r2SCAN run on YRhAg (space group P63/mmc) finished: states at the Fermi level = 0.52 per eV per atom
r2SCAN run on tetragonal TaNiRuZn (space group I-4m2, No. 119) finished: states at the Fermi level = 0.32 per eV per atom
r2SCAN+rVV10 shifted to the HSE06 gap run on Ba5CrN5 (space group C2/m) finished: refractive index at 589 nm (at 34° from a) = 2.55, refractive index at 589 nm (along b) = 2.63, refractive index at 589 nm (at 12° from c) = 3.03
r2SCAN run on tetragonal V4Ru5In (space group P4/mmm, No. 123) finished: mean interband ε2 from 800 to 2500 nm = 45
r2SCAN run on monoclinic Pd5Ag2Au5 (space group C2/m, No. 12) finished: mean Bader charge (Pd) = 0.01 e, mean Bader charge (Ag) = 0.23 e, mean Bader charge (Au) = -0.11 e
HSE06 run on C32H22Cd2N6O14 (space group P-1) finished: calculated least direct gap = 3.38 eV, calculated band gap with spin-orbit coupling = 3.38 eV
SevenNet-0 (machine-learned potential) run on Ti3Pb (space group Cmcm) (remark: doubtful; without LO-TO splitting) finished: top optical phonon = 193 cm⁻¹
DD-RSH-CAM run on monoclinic BaSe2 (space group C2/c, No. 15), selenium-site phosphorus (PSe) finished: transition level above valence band (+1/0) = 0.36 eV, transition level below conduction band (+1/0) = 1.64 eV, transition level above valence band (0/-1) = 1.56 eV, transition level below conduction band (0/-1) = 0.44 eV
r2SCAN run on rhombohedral Li4Tb3BiS8 (space group R-3m, No. 166) finished: nearest neighbours (Li–S) = 2.71 Å, nearest neighbours (Tb–S) = 2.75 Å, nearest neighbours (Bi–S) = 2.80 Å
r2SCAN run on θ-Al2O3 (space group C2/m, No. 12), vacancy–gallium complex (VO–GaAl) (remark: Ga_Al–v_O(+2) has rearranged away from the named sites) finished: binding energy (positive if they attract) (Ga_Al(0) + v_O(+2) → Ga_Al–v_O(+2)) = 0.02 eV
r2SCAN run on orthorhombic Y5PtGa2 (space group Pbam, No. 55) finished: plasma frequency = 1.90 eV, rms Fermi velocity = 2.41 ×10⁵ m/s, resistivity times mean free path = 34.8 ×10⁻¹⁶ Ω m², lowest plasma frequency = 1.25 eV, highest plasma frequency = 2.35 eV, resistivity times mean free path along best axis = 24.9 ×10⁻¹⁶ Ω m²
r2SCAN run on LiTaTe3O12 (space group P1) finished: hole mass (at 10° from [011]) = 4.4 m_e, hole mass (at 7° from the normal to the bc plane) = 5.0 m_e, hole mass (at 11° from [01−1]) = 8.8 m_e
r2SCAN run on tetragonal Y3Pt5Cu2 (space group P4/mbm, No. 127) finished: states at Fermi level with spin-orbit coupling = 0.41 per eV per atom, cohesive energy with spin-orbit coupling = 5.53 eV/atom
r2SCAN+rVV10 run on triclinic C14H20MnN2O10 (space group P-1, No. 2) finished: hole mass (at 2° from a) = 6.4 m_e, hole mass (at 13° from c) = 41 m_e
r2SCAN run on tetragonal Cu2BeSnTe4 (space group I-4, No. 82) finished: Frohlich coupling (hole) = 0.11, Frohlich coupling (electron) = 0.087
r2SCAN+rVV10 run on tetragonal Ta4SeS (space group P4mm, No. 99) finished: states at the Fermi level = 0.59 per eV per atom
r2SCAN+rVV10 run on tetragonal CuInGeSe4 (space group I-4, No. 82), (100) slab, outermost layer half a plane of Se, subsurface half a plane of Se and CuInGe finished: surface energy = 0.6 J/m²
SevenNet-l3i5 (machine-learned potential) run on In2FeCo9N3 (space group P-3m1) finished: volume = 11 Å³ per atom
PET-OMat-S (machine-learned potential) run on orthorhombic Nb2TiN3 (space group Immm, No. 71), +1.5% (100) biaxial strain finished: volume = 11 Å³ per atom
r2SCAN run on triclinic Na2AgPdCl6 (space group P1, No. 1) finished: distance to the next valence band of its spin = 0.72 eV
r2SCAN shifted to the HSE06 gap run on PbRu2O6 (space group P-31m) finished: refractive index at 589 nm (across c) = 4.99, refractive index at 589 nm (along c) = 3.60
HSE06 run on CuRhSnSe4 (space group Imma) finished: calculated smallest direct gap = 0.926 eV
r2SCAN run on rhombohedral NaGd2F7 (space group R-3m, No. 166) finished: mean Bader charge (Na) = 0.92 e, mean Bader charge (Gd) = 2.36 e, mean Bader charge (F) = -0.81 e
r2SCAN+rVV10 run on monoclinic Rb5OBr (space group C2/c, No. 15) finished: plasma frequency = 1.54 eV, rms Fermi velocity = 3.70 ×10⁵ m/s, resistivity times mean free path = 80.9 ×10⁻¹⁶ Ω m², lowest plasma frequency = 1.23 eV, highest plasma frequency = 1.98 eV, resistivity times mean free path along best axis = 50.9 ×10⁻¹⁶ Ω m²